Task: estimate the r2SCAN+rVV10 result for monoclinic Li29MgZnO(CN2)15(NH2) (Cm).
Answer: cell volume 1869 Å³, number of formula units Z 2 and volume per atom 11.68 Å³

Task: estimate the GGA-PBEsol result for hexagonal Sc4C2SbAs (P-6m2).
Answer: cell volume (8 atoms) 133.7 Å³

Task: estimate the LAK result for Tl2Hg3S4 (C2/c).
Answer: cell volume (36 atoms) 1080 Å³

Q: What does GGA-PBEsol give for Sc2ZnO4 (R3m)?
A: The cell volume (hexagonal axes, 21 atoms) is 255.4 Å³.

Task: estimate the GGA-PBE result for rhombohedral MoTa (R-3m).
Answer: cell volume (hexagonal axes) 104.6 Å³ and number of atoms in the cell 6

Q: What does r²SCAN give for tetragonal ThCeN2BrCl (P4mm)?
A: The cell volume (Z = 1) is 120.8 Å³.

Q: What does PET-MAD-S 1.6 (machine-learned potential) give for trigonal CSi3 (P3m1)?
A: The cell volume (12 atoms) is 175.3 Å³.

Task: estimate the HSE result for Tl6Cd2BiSb (Pm).
Answer: cell volume 293.7 Å³ and number of formula units Z 1